Ba2IrPdZn6 [Fm-3m] was studied in r2SCAN, where its PDOS(EF) of barium 5d orbitals per eV per atom of Ba equals 0.47, its PDOS(EF) of iridium 5d orbitals per eV per atom of Ir equals 0.087, its PDOS(EF) of palladium 4d orbitals per eV per atom of Pd equals 0.071 and its PDOS(EF) of zinc 3d orbitals per eV per atom of Zn equals 0.004.